BaAuSi$_3$ [I4mm] was studied in mBEEF, where its unit cell volume (Z = 2) equals 201.7 Å³ and its volume per atom equals 20.17 Å³. Within r²SCAN, VAlB [Cmcm] is found to have a unit cell volume (Z = 4) of 129.8 Å³. Within r²SCAN, Rb$_2$K$_2$Au$_9$ [R$\bar{3}$m] is found to have a unit cell volume (hexagonal axes, Z = 3) of 1007 Å³. LuTlS$_2$ [R$\bar{3}$m] was studied in r²SCAN, where its unit cell volume (hexagonal axes, Z = 3) equals 301.3 Å³ and its volume per atom equals 25.11 Å³. 1T-vanadium diselenide was studied in LDA, where its unit cell volume (Z = 1) equals 54.42 Å³. Within r²SCAN, YAu$_3$O$_6$ [P2/m] is found to have a unit cell volume (Z = 1) of 142.7 Å³. Within PBEsol, ThCuSb2 [P4/nmm] is found to have a unit cell volume (Z = 2) of 185.1 Å³. Within PET-OMAD-S (machine-learned potential), Cd$_3$Hg$_2$STe$_4$ [Imm2] is found to have a unit cell volume of 645.8 Å³ and a number of formula units Z of 2. Within PBEsol+D3(BJ), beta-beryllium oxide is found to have a unit cell volume (Z = 4) of 57.32 Å³. Ba$_3$(SeO$_3$)$_2$I$_2$ [C2/c] was studied in r²SCAN, where its unit cell volume equals 1271 Å³ and its number of formula units Z equals 4. Hf2ZrVN2 [Pm] was studied in r²SCAN, where its unit cell volume (Z = 1) equals 85.57 Å³ and its volume per atom equals 14.26 Å³. K$_2$NbVO$_6$ [Pm] was studied in r²SCAN, where its unit cell volume equals 124.9 Å³ and its number of atoms in the cell equals 10. Within r2SCAN+D3(BJ)-ATM, CaMg2CdO4 [Cmmm] is found to have a unit cell volume (16 atoms) of 185.0 Å³ and a volume per atom of 11.56 Å³. Within PBEsol, Pb$_3$MnBi$_2$O$_9$ [P$\bar{3}$m1] is found to have a unit cell volume of 212.8 Å³ and a number of atoms in the cell of 15. K$_2$CuNbS$_4$ [Fddd] was studied in RPBE, where its unit cell volume (Z = 8) equals 1923 Å³. Ba2CaScSb2 [P-4m2] was studied in vdW-DF3-opt1, where its unit cell volume (Z = 1) equals 201.3 Å³ and its volume per atom equals 33.55 Å³.